DFT results

Calculations on TiFeNaTe$_{3}$ [P-1, #2] with r2SCAN shifted to the HSE06 gap yield a static index of refraction (electronic only) of 3.83, an ε$_{∞}$ of 14.7, a n(589 nm) of 3.54, a long-wavelength Δn of 1.359, an optical birefringence at 589 nm of 0.775 and a photon energy hν at the 1 per micron onset of direct absorption of 0.74 eV.
Calculations on C$_{2}$H$_{4}$N$_{4}$S [P2$_{1}$/c, #14] with r2SCAN+rVV10 shifted to the HSE06 gap yield a static index of refraction (electronic only) of 1.87, an ε$_{∞}$ of 3.48, a n(589 nm) of 1.91, a long-wavelength Δn of 0.302, an optical birefringence at 589 nm of 0.337 and an Abbe number V$_{d}$ of 24.